Formula, Space group, System, Functional, Ru IS vs. Ru metal [mm/s], Nuclear quadrupole coupling constant of ruthenium [mm/s], Ruthenium electric field gradient (Vzz) [×10²¹ V/m²], Asymmetry parameter of the electric field gradient at Ru
RuBaN3, "Cmcm, no. 63", 99Ru Mössbauer spectroscopy, r²SCAN, -0.15, 0.20, 2.59, 0.70
Ru2NiSr3O9, "P-3m1, no. 164", 99Ru Mössbauer spectroscopy, r²SCAN, 0.03, -0.06, -0.78, 0.00